Zn<sub>6</sub>SSe<sub>5</sub> in P3m1; GGA-PBEsol; unit cell volume (12 atoms) 262.0 Å³; volume per atom 21.83 Å³